Calculated properties

- hexagonal FeWN₂ in P6₃/mmc: r2SCAN meta-GGA net spin moment 0.00 μB/atom
- orthorhombic Mg₃Co₂P₂ in Cmcm: r2SCAN meta-GGA EFG tensor eigenvalue Vzz for Co -4.66 ×10²¹ V/m², EFG asymmetry parameter η at the Co site 0.15, magnitude of the Co quadrupole coupling constant 47.4 MHz, highest Co NQR frequency 10.1 MHz